BiCo3O8 (P41) by r²SCAN+U -> net magnetic moment μ 0.00 μB per atom
Sc3Mn4Ge4 (scandium manganese germanide) (Immm) by DFT (r2SCAN) -> Mn–Ge nearest-neighbor distance 2.48 Å, Sc–Ge nearest-neighbor distance 2.90 Å
RbScAs2O7 (P21/c) by DFT (r2SCAN) -> EFG V_zz (Rb) -2.39 ×10²¹ V/m², (V_xx − V_yy)/V_zz at the Rb site 0.68, modulus of the rubidium nuclear quadrupole coupling e²Qq/h 7.71 MHz, highest Rb NQR frequency 4.14 MHz, EFG V_zz (Sc) 1.18 ×10²¹ V/m², (V_xx − V_yy)/V_zz at the Sc site 0.15
CoAl3O6 (Pc) by DFT (r2SCAN) -> net magnetic moment μ 0.00 μB per atom
SrFe2Ga9 intermetallic (P6/mmm) by DFT (r2SCAN) -> EFG V_zz (Sr) -0.66 ×10²¹ V/m², (V_xx − V_yy)/V_zz at the Sr site 0.00, modulus of the strontium nuclear quadrupole coupling e²Qq/h 4.88 MHz, highest Sr NQR frequency 0.814 MHz, EFG V_zz (Fe) 6.40 ×10²¹ V/m², (V_xx − V_yy)/V_zz at the Fe site 0.00
Ca4Ag2N (I41/amd) by DFT (r2SCAN) -> Fermi-level DOS projected onto Ca 3d orbitals (per eV per Ca atom) 0.48, Fermi-level DOS projected onto Ag 4d orbitals (per eV per Ag atom) 0.028, Fermi-level DOS projected onto N 2p orbitals (per eV per N atom) 0.12
CsRbNpCl6 (P-31c) by r²SCAN+rVV10 -> ΔE_hull 63 meV per atom, cohesive energy E_c 3.90 eV per atom, mass per unit volume 3.50 g/cm^3, formation energy E_f calculated with spin–orbit coupling (SOC) -2.302 eV per atom
ZrCr5P3 (P21/m) by DFT (r2SCAN) -> net magnetic moment μ 0.00 μB per atom